Simulation summary

| formula | symmetry | method | result |
|---|---|---|---|
| AuRbPo | Pmma | r²SCAN+rVV10 | conventional cell volume 222.3 Å³; number of formula units Z 2 |
| ZrSnB$_{2}$O$_{6}$ | R$\bar{3}$ | HSE06 | conventional cell volume (hexagonal axes) 366.0 Å³; number of atoms in the cell 30 |
| Zr$_{5}$CSb$_{3}$ | P6$_{3}$/mcm | r2SCAN | conventional cell volume (Z = 2) 359.3 Å³; volume per atom 19.96 Å³ |
| TiHf$_{2}$I$_{6}$ | R$\bar{3}$m | r²SCAN+rVV10 | conventional cell volume (hexagonal axes) 822.1 Å³; number of atoms in the cell 27 |
| ZrNb3C4 | R-3m | r2SCAN | conventional cell volume (hexagonal axes, Z = 3) 279.8 Å³; volume per atom 11.66 Å³ |
| ZrBi$_{2}$O$_{4}$Cl$_{2}$ | I4/mmm | optB86b-vdW | conventional cell volume (18 atoms) 291.4 Å³ |
| PbCdNa$_{2}$O$_{4}$ | P2/m | PBEsol | conventional cell volume 105.8 Å³; number of formula units Z 1 |
| WTiSe$_{2}$Te$_{2}$ | P3m1 | rVV10 | conventional cell volume (6 atoms) 148.3 Å³ |
| 2H delafossite InCuO$_{2}$ | - | SevenNet-0 (machine-learned potential) | conventional cell volume 113.7 Å³; number of formula units Z 2; volume per atom 14.21 Å³ |
| BaAgBiS3 | P21/m | r2SCAN | conventional cell volume 316.6 Å³; number of atoms in the cell 12 |
| VW4GaB2 | I4/mcm | r2SCAN | conventional cell volume (Z = 4) 398.7 Å³; volume per atom 12.46 Å³ |
| BiSb$_{3}$ | R$\bar{3}$m | SCAN | conventional cell volume (hexagonal axes) 758.6 Å³; number of atoms in the cell 24 |
| β-Si$_{3}$N$_{4}$ | P6$_{3}$/m | LAK | conventional cell volume 145.9 Å³; number of formula units Z 2; volume per atom 10.42 Å³ |
| TiCu6Al6 | Immm | vdW-DF3-opt2 | conventional cell volume (26 atoms) 353.7 Å³ |
| NiPdF$_{6}$ | R$\bar{3}$ | MACE-MPA-0 (machine-learned potential) | conventional cell volume (hexagonal axes, 24 atoms) 308.1 Å³ |
| Al$_{3}$Ni$_{2}$CoHf$_{3}$ | P$\bar{6}$2m | SevenNet-0 (machine-learned potential) | conventional cell volume 140.1 Å³; number of formula units Z 1; volume per atom 15.56 Å³ |